Computed values

Calculations on platinum rhodium fluoride (PtRhF₆) (P-1, No. 2) with DFT-r2SCAN yield a net moment of 0.00 μB per atom. With DFT-PBEsol, we obtain for indium aluminum antimonide (In₅AlSb₆) (R3, No. 146) (remark: without LO-TO splitting) a top optical phonon of 287 cm⁻¹. Calculations on the 193Ir nuclear gamma resonance (NGR) spectrum of scandium tantalum iridium antimonide (ScTaIr₂Sb₂) (Pmn2₁, No. 31) with DFT-r2SCAN yield a mean isomer shift against Ir metal of 0.47 mm/s. Calculations on strontium magnesium nickel germanide (Sr₂MgNi₃Ge₄) (P-4m2, No. 115) with DFT-r2SCAN (remark: metallic, and in good metals electrons carry most of the heat) yield a bulk over shear modulus of 1.85, a longitudinal sound speed of 4.89 km/s, a transverse sound speed of 2.74 km/s, a mean sound speed of 3.05 km/s, a Debye temperature of 344 K and a minimum lattice thermal conductivity of 0.83 W/(m K). With DFT-r2SCAN, we obtain for niobium sulfide (Nb₃S₅) (P1, No. 1) an elastic constant (C11) of 212 GPa, an elastic constant (C12) of 45.3 GPa, an elastic constant (C13) of 54.5 GPa, an elastic constant (C22) of 142 GPa, an elastic constant (C23) of 46.8 GPa and an elastic constant (C33) of 185 GPa. With DFT-r2SCAN, we obtain for thallium indium tantalum sulfide (Tl₂InTaS₅) (P2₁, No. 4) a net moment of 0.00 μB per atom. With rigid-ion Morse (force field), we obtain for CaSc2ZrO6 (R3) (at 7.5 GPa) a volume of 12.2 Å³ per atom. With r²SCAN+rVV10 shifted to the HSE06 gap, we obtain for C8H15F3N4O4 (P21) a refractive index at 589 nm (at 14° from c) of 1.51, a refractive index at 589 nm (along b) of 1.56 and a refractive index at 589 nm (at 30° from a) of 1.64. Calculations on W on Ta's site in TbTaO4 (C2/c) with DFT-HSE06 (remark: further charges may be stable; 4f levels left out) yield a transition level above valence band (+1/0) of 3.74 eV, a transition level below conduction band (+1/0) of 1.97 eV, a transition level above valence band (0/-1) of 4.52 eV, a transition level below conduction band (0/-1) of 1.18 eV, a transition level above valence band (-1/-3) of 5.53 eV and a transition level below conduction band (-1/-3) of 0.18 eV. Calculations on the Fe-Rh-Cu compound Fe₂RhCu (P4/mmm, No. 123) with DFT-r2SCAN yield a volume of 12.5 Å³ per atom. Calculations on BaCu₂SnS₄ (CBTS) (C2, No. 5) with DFT-r2SCAN yield an electron density of states mass of 0.35 m_e, an effective density of conduction states at 300 K of 5.3e+18 per cm³, a distance to the next conduction band of 0.97 eV, a hole mass of 1.9 m_e, a hole density of states mass of 2.8 m_e and an effective density of valence states at 300 K of 1.1e+20 per cm³. Calculations on lanthanum manganese osmium oxide (La₅MnOs₃O₁₆) (P-1, No. 2) with r²SCAN+U yield an energy of formation of -2.71 eV per atom. With DFT-HSE06, we obtain for AgBi2 (P-3m1) (on the lattice of HgBi2) (remark: doubtful: it relaxed to a cell whose proportions differ from the given one's by over 8%) a density of states within about 0.2 eV of the Fermi level of 0.446 states/eV per atom and a mean Fermi velocity of 8.212 10⁵ m/s. With DFT-r2SCAN, we obtain for cesium neodymium rhenium nitride (Cs₂NdReN₄) (Pmn2₁, No. 31) a density of 6.05 g/cm³ and an energy above competing phases of -19 meV/atom. With DFT-HSE06, we obtain for Ga substituting for Au (GaAu) in Au-Cu compound Au₂Cu (I4/mmm, No. 139) (1 in 18) a density of states within about 0.4 eV of the Fermi level of 0.253 states/eV per atom. With DFT-r2SCAN, we obtain for the Ti-Ag-Au compound TiAgAu₄ (Pmmm, No. 47) a states at Fermi level with spin-orbit coupling of 0.50 per eV per atom. Calculations on Rb2CuPd2S4 (Fmmm) with r²SCAN+rVV10 yield a shear modulus of 10 GPa and a Young's modulus of 26 GPa. With DFT-r2SCAN, we obtain for manganese rhodium phosphide (MnRhP) (P-62m, No. 189) a transverse speed of sound in a polycrystal of 3.119 km/s and an elastic Debye temperature of 437.2 K. With DFT-r2SCAN, we obtain for the Y-Mg-Fe compound YMgFe (C2/m, No. 12) a states at the Fermi level of 0.70 per eV per atom. With r²SCAN+U, we obtain for the (101) surface plane of nickel chromium oxide (Ni₈Cr₂O₁₁) (P-1, No. 2) a surface energy of 1.87 J/m². With DFT-r2SCAN, we obtain for cubic double perovskite strontium magnesium tungstate(100) (terminated by half a plane of Sr₂O₂ over MgWO₄, from the bulk band edges) a surface ionization energy of 4.13 eV. Calculations on francium sodium antimonide (Fr₂NaSb) (P6₃/mmc, No. 194) with r²SCAN+rVV10 yield a mean electron mass of 0.14 electron masses. Calculations on interstitial Be (Beᵢ) in zinc beryllium sulfide (ZnBe₂S₃) (Fdd2, No. 43) with DFT-HSE06 (remark: further charges may be stable) yield a transition level above valence band (+2/+1) of 3.25 eV, a transition level below conduction band (+2/+1) of 0.85 eV, a transition level above valence band (+1/0) of 3.36 eV, a transition level below conduction band (+1/0) of 0.74 eV, a transition level above valence band (0/-2) of 3.55 eV and a transition level below conduction band (0/-2) of 0.55 eV. Calculations on MnCuRbSe₂S (P2₁/m, No. 11) with DFT-r2SCAN yield a net moment of 0.50 μB per atom. With DFT-r2SCAN, we obtain for Co₄₂Fe₃₉B₁₀P₉ glass (remark: a learned potential made the glass) a harmonic heat capacity (100 K) of 0.237 J/(g K), a harmonic heat capacity (150 K) of 0.331 J/(g K), a harmonic heat capacity (200 K) of 0.385 J/(g K), a harmonic heat capacity (250 K) of 0.418 J/(g K), a harmonic heat capacity (300 K) of 0.438 J/(g K) and a harmonic heat capacity (400 K) of 0.462 J/(g K). Calculations on Pd(BF4)F (P4/n) with DFT-r2SCAN yield a field gradient Vzz (B) of 0.061 ×10²¹ V/m², a field gradient's asymmetry (B) of 0.01, a quadrupole coupling size (B) of 0.060 MHz and a highest NQR line (B) of 0.030 MHz. With DFT-r2SCAN, we obtain for ScWN3 (C2/c) a density of 6.44 g/cm³ and a cohesive energy of 6.41 eV/atom. With MACE-MPA-0 (machine-learned potential), we obtain for Zn₃Ge₃P₃SbAs₂ (Cm, No. 8) a bulk modulus of 55 GPa. With r²SCAN+rVV10, we obtain for amorphous Al₀.₇₅Sr₀.₁₅La₀.₁O₀.₇₇₃N₀.₄₃₅ (remark: a learned potential made the glass) a Cahill-Pohl minimum thermal conductivity at 300 K of 1.2 W/(m K), a Cahill-Pohl minimum thermal conductivity at high temperature of 1.4 W/(m K), a longitudinal speed of sound of 6.79 km/s and a transverse speed of sound of 3.73 km/s. With r²SCAN+rVV10, we obtain for PtTe₂/WSSe bilayer a binding energy of 15.69 meV/Å², a spacing of 3.691 Å and an interface dipole of 0.036 eV. With r²SCAN with spin–orbit coupling, we obtain for p-type conduction in strontium bismuth oxide (Sr₄Bi₆O₁₉) (I23, No. 197) (remark: The undoped crystal's own electrons and holes change the coefficient by 10 μV/K or more up to 10¹⁹ per cm³ at 600 K and up to 10²⁰ at 900 K, and the second set's often at heavier doping and lower temperature too. Those values, of which some even have their sign reversed, hang on the gap, and on giving electrons and holes the same relaxation time. r2SCAN usually makes a gap too narrow. HSE06 gives these bands a gap of 1.57 eV; The holes are so heavy that they may hop rather than move in bands, which the calculation assumes) a highest power factor over relaxation time (300 K) of 2.9 ×10¹⁰ W/(m K² s), a highest power factor over relaxation time (600 K) of 1.5 ×10¹⁰ W/(m K² s) and a highest power factor over relaxation time (900 K) of 0.99 ×10¹⁰ W/(m K² s). With perturbation theory (r²SCAN), we obtain for AuCdCuSiTe₄ (Pc, No. 7) an electronic permittivity, as AMSET was given it of 11.2.